crystal; symmetry; theory; result
orthorhombic IrMnP; Pnma, No. 62; r2SCAN; unit cell volume (12 atoms) 164.8 Å³
monoclinic gold(III) chloride (AuCl3); P21/c, No. 14; r²SCAN+D3; unit cell volume (Z = 4) 418.6 Å³
Pb2O3; P21/c; MACE-MPA-0 (machine-learned potential); "unit cell volume 328.0 Å³; number of formula units Z 4"
Mo2Si; P-62m; PET-MAD-S 1.6 (machine-learned potential); "unit cell volume 131.1 Å³; number of atoms in the cell 9"